DFT results

formula, symmetry, theory, remark, net moment [μB per atom]
Ca₅VP₄, #2, DFT (r2SCAN), -, 0.00
GdCuAl4, Cmcm, DFT (r2SCAN), -, 0.00
L21 TmPd₂Sn, -, DFT (r2SCAN), 4f moments left out, 0.00
Cu₁₂MgAl₃S₁₆, #217, DFT (r2SCAN), -, 0.00